First-principles data

We ran r2SCAN on the (100) surface of Ca2B2O5 (P212121) (ending in CaO (out of Ca2BO4) over CaBO3 (out of Ca2BO4) and B) and found that its energy of filled surface states above the top of the valence band is 0.30 eV, its offset of the empty surface band minimum below the bulk CBM is 0.81 eV and its direction-averaged surface stress (tensile positive) is -0.1 N/m.
When I4/mcm Ir3Si(001) on I41/amd TiO2(112) is calculated with r2SCAN+rVV10 (remark: this method failed a lab check: work of separation), the work of separation W_sep is 1.75 J/m2.
We ran HSE06 on the Tl2AlF5 (1 0 0) surface (Cmcm) (terminated by half a layer of Tl, with F beneath, from the bulk band edges) and found that its surface electron affinity χ is 1.73 eV.
When Ag2HgIrF8 (P2/m) is calculated with r2SCAN, the Ag 4d orbital occupancy per atom is 9.9, the occupied Ag 4d band centre relative to the VBM is -1.28 eV, the Hg 5d orbital occupancy per atom is 9.8, the occupied Hg 5d band centre relative to the VBM is -5.88 eV, the Ir 5d orbital occupancy per atom is 6.5 and the occupied Ir 5d band centre relative to the VBM is -3.47 eV.
When BaErCuSe3 (Cmcm) is calculated with r2SCAN+rVV10 (remark: 4f levels left out), the ∂Eg/∂p is -24.1 meV/GPa, the calculated band gap volume deformation potential is 1.32 eV, the calculated rate of change of the minimum vertical gap with the natural logarithm of volume is 0.17 eV and the incompressibility K is 54.7 GPa.
When RbBa3Ca12Nb16O48 (Pm) is calculated with r2SCAN, the B0 is 175 GPa.
When Y2SnI2 (P-3m1) is calculated with r2SCAN+rVV10 shifted to the HSE06 gap, the calculated E_onset − Eg is 0.59 eV, the direct absorption edge (α = 10 μm⁻¹) is 0.91 eV, the α_direct at λ = 589 nm is 20 per μm and the ideal solar cell efficiency η (thickness L = 0.5 μm, direct absorption) is 1.9 %.
When TlBaCrCl6 (P-31c) is calculated with r2SCAN+U+rVV10, the Cl NQCC (absolute value) is 22.6 MHz and the highest-frequency Cl NQR line is 11.5 MHz.